DFT results

Q: What does r2SCAN with independent particles and G0W0's gap, at long wavelengths give for indium aluminum nitride (In2AlN3) (Cmc2_1) (gap: G0W0, wavelength: 589, thickness: 500)?
A: The zero-frequency IPA refractive index n(0) is 2.32 and the independent-particle birefringence Δn in the long-wavelength limit is 0.009.